Task: estimate the r2SCAN shifted to the HSE06 gap result for PdTaF6 in I4/mmm.
Answer: onset of direct absorption at 1 per μm 3.16 eV, calculated onset above band gap 0.19 eV, onset of direct absorption at 10 per μm 5.02 eV, direct absorption at 589 nm 0.00 per μm and efficiency of an ideal solar cell 0.5 μm thick by direct absorption 1.6 %

Task: estimate the r2SCAN shifted to the HSE06 gap result for Li2SrSiSe4 in I-42m.
Answer: onset of direct absorption at 1 per μm 4.00 eV, calculated onset above band gap 1.16 eV, onset of direct absorption at 10 per μm 4.51 eV, direct absorption at 589 nm 0.00 per μm and efficiency of an ideal solar cell 0.5 μm thick by direct absorption 0.5 %

Task: estimate the r2SCAN shifted to the HSE06 gap result for Ca2NbO3N in Cmc21.
Answer: onset of direct absorption at 1 per μm 4.46 eV, calculated onset above band gap 0.09 eV, onset of direct absorption at 10 per μm 4.53 eV, direct absorption at 589 nm 0.00 per μm and efficiency of an ideal solar cell 0.5 μm thick by direct absorption 0.0 %

Q: What does r2SCAN+rVV10 shifted to the HSE06 gap give for C7H8O2S2 in P21/c?
A: The onset of direct absorption at 1 per μm is 3.63 eV, the calculated onset above band gap is 0.10 eV, the onset of direct absorption at 10 per μm is 3.77 eV, the direct absorption at 589 nm is 0.00 per μm and the efficiency of an ideal solar cell 0.5 μm thick by direct absorption is 0.8 %.

Task: estimate the r2SCAN+rVV10 shifted to the HSE06 gap result for K2NaLaBr6 in P21/c.
Answer: onset of direct absorption at 1 per μm 5.85 eV, calculated onset above band gap 0.08 eV, onset of direct absorption at 10 per μm 5.93 eV, direct absorption at 589 nm 0.00 per μm and efficiency of an ideal solar cell 0.5 μm thick by direct absorption 0.0 %

Task: estimate the r2SCAN shifted to the HSE06 gap result for Li2V2O3(PO4)2 in P21212.
Answer: onset of direct absorption at 1 per μm 3.35 eV, calculated onset above band gap 0.03 eV, onset of direct absorption at 10 per μm 3.48 eV, direct absorption at 589 nm 0.00 per μm and efficiency of an ideal solar cell 0.5 μm thick by direct absorption 2.0 %

Task: estimate the r2SCAN shifted to the HSE06 gap result for GaBF4 in I-42m.
Answer: onset of direct absorption at 1 per μm 6.23 eV, calculated onset above band gap 0.18 eV, onset of direct absorption at 10 per μm 6.28 eV, direct absorption at 589 nm 0.00 per μm and efficiency of an ideal solar cell 0.5 μm thick by direct absorption 0.0 %

Q: What does r2SCAN+U shifted to the HSE06 gap give for Sr2Cu2FeAlO7 in Ima2?
A: The onset of direct absorption at 1 per μm is 3.57 eV, the calculated onset above band gap is 0.07 eV, the onset of direct absorption at 10 per μm is 3.59 eV, the direct absorption at 589 nm is 0.00 per μm and the efficiency of an ideal solar cell 0.5 μm thick by direct absorption is 1.0 %.

Task: estimate the r2SCAN+U shifted to the HSE06 gap result for Sr2Mn(BO3)2 in R-3m.
Answer: onset of direct absorption at 1 per μm 5.59 eV, calculated onset above band gap 1.26 eV, onset of direct absorption at 10 per μm 6.39 eV, direct absorption at 589 nm 0.00 per μm and efficiency of an ideal solar cell 0.5 μm thick by direct absorption 0.0 %

Task: estimate the r2SCAN shifted to the HSE06 gap result for Na4Ce3BiS8 in R-3m.
Answer: onset of direct absorption at 1 per μm 3.30 eV, calculated onset above band gap 0.13 eV, onset of direct absorption at 10 per μm 5.58 eV, direct absorption at 589 nm 0.00 per μm and efficiency of an ideal solar cell 0.5 μm thick by direct absorption 1.7 %

Q: What does r2SCAN+rVV10 shifted to the HSE06 gap give for C20H23N3O7 in P1?
A: The onset of direct absorption at 1 per μm is 2.92 eV, the calculated onset above band gap is 0.02 eV, the onset of direct absorption at 10 per μm is 3.00 eV, the direct absorption at 589 nm is 0.00 per μm and the efficiency of an ideal solar cell 0.5 μm thick by direct absorption is 3.6 %.

Q: What does r2SCAN+rVV10 shifted to the HSE06 gap give for RbAgCdS2 in Cmme?
A: The onset of direct absorption at 1 per μm is 3.32 eV, the calculated onset above band gap is 0.58 eV, the onset of direct absorption at 10 per μm is 3.82 eV, the direct absorption at 589 nm is 0.00 per μm and the efficiency of an ideal solar cell 0.5 μm thick by direct absorption is 2.2 %.

Task: estimate the r2SCAN+U+rVV10 shifted to the HSE06 gap result for CsNaMnCl4 in P21/m.
Answer: onset of direct absorption at 1 per μm 5.70 eV, calculated onset above band gap 0.33 eV, onset of direct absorption at 10 per μm 6.62 eV, direct absorption at 589 nm 0.00 per μm and efficiency of an ideal solar cell 0.5 μm thick by direct absorption 0.0 %

Q: What does r2SCAN+rVV10 shifted to the HSE06 gap give for C6H6N2O in P21/c?
A: The onset of direct absorption at 1 per μm is 4.71 eV, the calculated onset above band gap is 0.09 eV, the onset of direct absorption at 10 per μm is 5.19 eV, the direct absorption at 589 nm is 0.00 per μm and the efficiency of an ideal solar cell 0.5 μm thick by direct absorption is 0.0 %.

Task: estimate the r2SCAN+rVV10 shifted to the HSE06 gap result for Sn2Cl3F in C2/m.
Answer: onset of direct absorption at 1 per μm 3.53 eV, calculated onset above band gap 0.27 eV, onset of direct absorption at 10 per μm 4.07 eV, direct absorption at 589 nm 0.00 per μm and efficiency of an ideal solar cell 0.5 μm thick by direct absorption 1.1 %

Q: What does r2SCAN shifted to the HSE06 gap give for scandium tellurate in P42/mnm?
A: The onset of direct absorption at 1 per μm is 4.95 eV, the calculated onset above band gap is 0.60 eV, the onset of direct absorption at 10 per μm is 5.79 eV, the direct absorption at 589 nm is 0.00 per μm and the efficiency of an ideal solar cell 0.5 μm thick by direct absorption is 0.0 %.

Q: What does r2SCAN shifted to the HSE06 gap give for SrAlO(BO3) in Pccn?
A: The onset of direct absorption at 1 per μm is 7.07 eV, the calculated onset above band gap is 0.59 eV, the onset of direct absorption at 10 per μm is 8.23 eV, the direct absorption at 589 nm is 0.00 per μm and the efficiency of an ideal solar cell 0.5 μm thick by direct absorption is 0.0 %.

Q: What does r2SCAN+rVV10 shifted to the HSE06 gap give for C18H8N4O2 in C2/m?
A: The onset of direct absorption at 1 per μm is 3.27 eV, the calculated onset above band gap is 0.48 eV, the onset of direct absorption at 10 per μm is 3.59 eV, the direct absorption at 589 nm is 0.00 per μm and the efficiency of an ideal solar cell 0.5 μm thick by direct absorption is 3.5 %.

Q: What does r2SCAN shifted to the HSE06 gap give for sodium iodate in P63?
A: The onset of direct absorption at 1 per μm is 5.63 eV, the calculated onset above band gap is 0.17 eV, the onset of direct absorption at 10 per μm is 5.70 eV, the direct absorption at 589 nm is 0.00 per μm and the efficiency of an ideal solar cell 0.5 μm thick by direct absorption is 0.0 %.

Task: estimate the r2SCAN+rVV10 shifted to the HSE06 gap result for C8H18Cl2N2O2Zn in P-1.
Answer: onset of direct absorption at 1 per μm 6.74 eV, calculated onset above band gap 0.22 eV, onset of direct absorption at 10 per μm 7.35 eV, direct absorption at 589 nm 0.00 per μm and efficiency of an ideal solar cell 0.5 μm thick by direct absorption 0.0 %

Task: estimate the r2SCAN+U shifted to the HSE06 gap result for RbTlUCl6 in P-31c.
Answer: onset of direct absorption at 1 per μm 4.42 eV, calculated onset above band gap 1.20 eV, onset of direct absorption at 10 per μm 4.98 eV, direct absorption at 589 nm 0.00 per μm and efficiency of an ideal solar cell 0.5 μm thick by direct absorption 0.2 %

Task: estimate the r2SCAN shifted to the HSE06 gap result for Ca4Si2O7F2 in P21/c.
Answer: onset of direct absorption at 1 per μm 7.01 eV, calculated onset above band gap 0.56 eV, onset of direct absorption at 10 per μm 7.86 eV, direct absorption at 589 nm 0.00 per μm and efficiency of an ideal solar cell 0.5 μm thick by direct absorption 0.0 %

Task: estimate the r2SCAN+U shifted to the HSE06 gap result for Sr2YMnO5 in Cmc21.
Answer: onset of direct absorption at 1 per μm 3.24 eV, calculated onset above band gap 0.04 eV, onset of direct absorption at 10 per μm 3.40 eV, direct absorption at 589 nm 0.00 per μm and efficiency of an ideal solar cell 0.5 μm thick by direct absorption 2.5 %

Q: What does r2SCAN+rVV10 shifted to the HSE06 gap give for C14H10N4S2 in P21/c?
A: The onset of direct absorption at 1 per μm is 2.89 eV, the calculated onset above band gap is 0.04 eV, the onset of direct absorption at 10 per μm is 2.91 eV, the direct absorption at 589 nm is 0.00 per μm and the efficiency of an ideal solar cell 0.5 μm thick by direct absorption is 5.0 %.